DFT results

compound; space group; case; method; result; expt.
trigonal WSiC2; P3m1, #156; -; r²SCAN+D3(BJ)-ATM; density of electronic states g(E) within roughly 0.2 eV on either side of the Fermi level 0.342 states/eV per atom; -
orthorhombic CeLiNF2; Cmcm, #63; -; HSE; calculated Eg^dir 2.65 eV; -
hexagonal La2O3; -; -; GGA-PBEsol; "G_VRH 44.10 GPa; Hill Young's modulus EH 118.3 GPa; elastic tensor component C11 216.9 GPa; elastic tensor component C12 131.1 GPa; elastic tensor component C13 86.84 GPa"; -
FeVMoO7; R-3; -; r²SCAN+U; "mass per unit volume 2.96 g cm⁻³; signed distance to the hull of all other phases (positive above) 33 meV atom⁻¹"; -
rhombohedral FeLaBa3O5; R3m, #160; -; r²SCAN+U; "mass per unit volume 5.57 g cm⁻³; signed distance to the hull of all other phases (positive above) 138 meV atom⁻¹"; -
RbCd4As3; R-3m; -; r²SCAN+rVV10; "mass per unit volume 5.90 g cm⁻³; cohesive energy (E_coh) 2.25 eV per atom; electronic DOS g(EF) 0.01 per eV per atom"; -
zinc-blende AlAs; -; -2.4% uniaxial strain along [110]; PET-OMAD-S (machine-learned potential); "κl,avg (300 K) 63.80 W/mK; orientation-averaged phonon thermal conductivity at room temperature for isotopically pure material 63.80 W/mK"; unstrained AlAs (zincblende, F-43m): thermal conductivity = 0.8 W/(cm K)
trigonal Mo2S2SeTe; P3m1, #156; -3% biaxial strain in the (0001) plane; PBE+D3(BJ); calculated bandgap energy 0.55 eV; -
hexagonal KO; P-62m, #189; -; GGA-PBEsol; static relative permittivity 6.9; -
α-Zr2N2S; -; -; r²SCAN; "largest principal effective mass of holes 0.57 mₑ; energy separation between the highest and second-highest valence bands at the VBM k-point 1.02 eV; smallest splitting between the lowest and next conduction bands near the conduction band minimum 1.83 eV; minimum VB1–VB2 splitting over states near the VBM 0.91 eV"; -
trigonal La2O2Se (01-11) surface; P-3m1, #164; -; the study of adsorption in HSE06+D4 (starting from r²SCAN+rVV10's structures); E_ads of CO (HSE06+D4) -0.38 eV; -
cubic La3Se4; I-43d, #220; -; GGA-PBEsol; "direction-averaged CLTE (PBEsol, full QHA, T = 300 K) 16.2 ×10⁻⁶ K⁻¹; PBEsol percentage of the other modes' thermal expansion cancelled at room temperature by phonons that stiffen on expansion 0.0 %"; -
cubic Al2IrLi; Fm-3m, #225; -; GGA-PBEsol; calculated bandgap energy 0.00 eV; -
monoclinic WGaN3; Cc, #9; -; r²SCAN; calculated bandgap energy 2.26 eV; -
trigonal Tl3ScY2; P-3m1, #164; -; r²SCAN; atomic volume 25.8 A^3/atom; -
trigonal SnAl4Ni4Si; P3m1, #156; -; GGA-PBE; net magnetic moment μ 0.00 Bohr magnetons per atom; -